Simulation summary

We ran DFT (r2SCAN) on Fe4V (I4/m) and found that its G is 88.9 GPa, its modulus of elasticity in tension is 226 GPa, its Poisson coefficient is 0.27, its theoretical density is 7.62 g/cm^3, its bulk modulus B is 166 GPa and its AU is 0.17.
We ran r2SCAN+U on VY3O6 (R-3) (300 K) and found that its κph ∥ a is 4.6 W/m·K, its b-axis lattice thermal conductivity is 4.6 W/m·K and its lattice thermal conductivity along the c axis is 4.3 W/m·K.